{"formula": "bilayer with MoSe2 on top of MoS2", "xc": "r2SCAN+rVV10", "interlayer binding energy [meV Å⁻²]": 17.46, "interlayer distance d [Å]": 3.484, "interlayer dipole step [eV]": -0.027}
{"formula": "Br6 Cs1 Na1 Pu1", "sg": "P-31c, #163", "xc": "r2SCAN+rVV10", "m* of holes parallel to the (001) plane [mₑ]": 3.8}